SiTeS (P-1) (temperature: 600, bands: hse06, carriers: electrons, doping: 19) was studied in perturbation theory (r2SCAN), where its electronic permittivity, as AMSET was given it equals 5.6.
NaGaSi2O6 (C2/c) was studied in HSE06, where its calculated least direct gap equals 6.56 eV and its calculated band gap with spin-orbit coupling equals 6.45 eV.
GeSi4 (Pnma) was studied in HSE06+D3, where its calculated band gap equals 0.99 eV. As measured, Si0.8Ge0.2 (alloy, amorphous) has an optical gap of 1.62 eV (film, hydrogenated (a-Si1-xGex:H), glow discharge).
CaLa12Ni6 (Im-3) was studied in r²SCAN, where its field gradient's asymmetry (Ni) equals 0.36, its quadrupole coupling size (Ni) equals 26.5 MHz and its highest NQR line (Ni) equals 13.5 MHz.
ZnIn4P4S (R3m) was studied in r2SCAN + SOC (remark: The undoped crystal's own electrons and holes change the coefficient by 10 μV/K or more up to 10¹⁸ per cm³ at 900 K, and the second set's often at heavier doping and lower temperature too. Those values hang on the gap, and on giving electrons and holes the same relaxation time. r2SCAN usually makes a gap too narrow. HSE06 gives these bands a gap of 1.36 eV), where its undoped Seebeck coefficient (a, 600 K) equals -499 μV/K, its undoped Seebeck coefficient (a, 900 K) equals -316 μV/K, its undoped Seebeck coefficient (c, 600 K) equals -891 μV/K and its undoped Seebeck coefficient (c, 900 K) equals -617 μV/K.
KCoFe2Br8 (P1) was studied in r2SCAN+U+rVV10, where its effective density of valence states at 300 K equals 4e+20 per cm³, its distance to the next valence band of its spin equals 0.67 eV and its distance to the valence top of the other spin equals 0.41 eV.
Within r²SCAN, Ba(SCN)Cl (P21/m) (absolute temperature 300 K) is found to have a lattice thermal conductivity (a) of 1.6 W/(m K).
Within r²SCAN, Ca3Mn2O6 (I4/mmm) is found to have a mean spins with what they induce (Mn) of 3.75 μB.